G₀W₀@r2SCAN gives Mg2InSbTe2 (R3m) a complexity factor of the holes by G0W0 of 4.1, a hole mass by G0W0, in the lightest direction of 0.16 mₑ, an assured complexity factor of the holes by G0W0 of 4.1 and an assured density-of-states mass of the holes by G0W0 of 0.59 mₑ.